DFT results

Task: estimate the LDA result for Co2Ag3Ir3 in Amm2 (in the unit cell of Co2Ag3Cu3).
Answer: magnetic moment per atom 0.27 μ_B/atom

Q: What does r2SCAN+rVV10 with HSE06 band edges give for Ti(0001) on top of matlockite-structured LaOBr(001)?
A: The n-type Schottky barrier is 1.19 eV.